{"formula": "UCm3O7", "sg": "No. 63", "xc": "r²SCAN+U", "net magnetisation [μB per formula unit]": 0.00}